Calculated properties

formula & symmetry & theory & result \\
\hline
BeIr2Ti & Fm-3m & DFT-r2SCAN & volume of the conventional unit cell (Z = 4) 207.4 Å³ \\
Cr7N16Rh & P-6m2 & DFT-r2SCAN & volume of the conventional unit cell (24 atoms) 199.9 Å³ \\
Ba2N (dibarium nitride) & R-3m & vdW-DF-cx & unit cell volume (hexagonal axes, 9 atoms) 299.2 Å³ \\
BePbS4Zn2 & I-42m & vdW-DF3-opt1 & cell volume (Z = 2) 324.9 Å³; volume per atom 20.30 Å³ \\
Hg2SbTe4Tl & P-3m1 & r2SCAN+rVV10 & unit-cell volume 275.4 Å³; number of atoms in the cell 8 \\
Al4Ta & I4/m & r2SCAN+SOC & unit cell volume 159.7 Å³; number of atoms in the cell 10 \\
InS (indium monosulfide) & Pnma & r2SCAN+rVV10 & unit cell volume (16 atoms) 415.0 Å³ \\
B4HfNb2 & Immm & DFT-r2SCAN & volume of the conventional unit cell 150.5 Å³; number of atoms in the cell 14 \\
Sr2CaC3S & P21 & BEEF-vdW & unit cell volume (14 atoms) 283.1 Å³ \\
O9Sb2Si3 & P63/m & r2SCAN+rVV10 & cell volume V 374.9 Å³; number of atoms in the cell 28 \\
Ba2CdZn & P4/mmm & vdW-DF2 & volume of the conventional unit cell (4 atoms) 150.2 Å³ \\
GeSeSnTe & P4mm & DFT (LDA) & unit cell volume 105.9 Å³; number of formula units Z 1 \\
KLaTi2O6 & I-42m & DFT-PBEsol & unit cell volume 234.3 Å³; number of formula units Z 2 \\
GaHg2NaS4 & I-42m & SOGGA & volume of the conventional unit cell 381.1 Å³; number of formula units Z 2 \\
H4La2S2Sr & I4/mmm & SevenNet-0 (machine-learned potential) & volume of the unit cell 316.3 Å³; number of formula units Z 2 \\
SrCa2NP & P4/mmm & DFT-r2SCAN & unit cell volume (Z = 1) 113.1 Å³ \\
Ge4Si3Sn & Pmm2 & PET-OMat-S (machine-learned potential) & volume of the unit cell 189.4 Å³; number of formula units Z 1 \\
B3CrTi & Cmcm & SevenNet-0 (machine-learned potential) & volume of the conventional unit cell 173.0 Å³; number of formula units Z 4 \\
CNNb2 & Imm2 & DFT-PBE & cell volume V (Z = 2) 89.82 Å³; volume per atom 11.23 Å³ \\
AgBaMg & P4/nmm & PET-MAD-S 1.6 (machine-learned potential) & cell volume 187.6 Å³; number of formula units Z 2 \\
Ga3InPSb3 & P3m1 & GAM & volume of the conventional unit cell 243.8 Å³; number of formula units Z 1; volume per atom 30.48 Å³ \\
Cs2WO4 (cesium tungstate) & C2/m & DFT-r2SCAN & cell volume V (28 atoms) 654.6 Å³ \\
Ga2Li2O3Te & C2 & SevenNet-0 (machine-learned potential) & cell volume V 287.5 Å³; number of atoms in the cell 16; volume per atom 17.97 Å³ \\
C8H12Se4 & P-1 & r2SCAN+D3(BJ) & unit cell volume 290.1 Å³; number of atoms in the cell 24 \\
Ga4NAs3 & Pmm2 & DFT-HSE06 & cell volume V 156.0 Å³; number of formula units Z 1; volume per atom 19.50 Å³ \\
C2Ca3Ni7 & R-3m & DFT-r2SCAN & cell volume (hexagonal axes) 469.1 Å³; number of formula units Z 3 \\
C2SiTaZr2 & P3m1 & DFT-PBEsol & volume of the unit cell (12 atoms) 168.1 Å³ \\
In2MnO4 & Fd-3m & DFT-PBE & volume of the unit cell 759.4 Å³; number of formula units Z 8; volume per atom 13.56 Å³ \\
AlSb3Zr2 & P-4m2 & SCAN & unit cell volume (6 atoms) 134.2 Å³ \\
BiHf6HgPb & P-6 & PET-OMAD-S (machine-learned potential) & unit cell volume 197.4 Å³; number of formula units Z 1 \\
AlNi2Zr & Fm-3m & r2SCAN+D3 & unit cell volume (Z = 4) 221.8 Å³ \\
HgSTeZn & R3m & DFT-HSE06 & volume of the conventional unit cell (hexagonal axes) 328.1 Å³; number of atoms in the cell 12 \\